DFT results

BaZrF6 in R-3m / r2SCAN / calculated band gap: 7.3 eV